compound; symmetry; system; theory; remark; result
Mn₂HfWO₈(010) surface; Cmmm; 10.5 Å thick layer; DFT-PBEsol; not the ground state; net magnetic moment μ 0.67 Bohr magnetons per atom
Sr₂ScNbO₆; P4/mcc; -; HSEsol; -; theoretical band-gap energy 4.23 eV
AuScS2; R-3m; wavelength: 700, thickness: 2000, diameter: 50, bias: 3, gap: HSE06, bands: semilocal; AMSET (on r²SCAN's bands); -; "μ_e in the photodiode 49.6 cm2/V·s; μ_h (photodiode) 116.2 cm2/V·s"
InAl4P5; R3m; -; PET-OMAD-S (machine-learned potential); -; "lowest optical phonon frequency at Γ (imaginary shown as negative) 47.86 1/cm; directionally averaged lattice thermal conductivity κ_L at room temperature 29.65 W/m·K; 300 K lattice thermal conductivity (LTC) transverse to the c axis 37.93 W/m·K; average lattice thermal conductivity of the isotopically pure crystal at room temperature 29.69 W/m·K"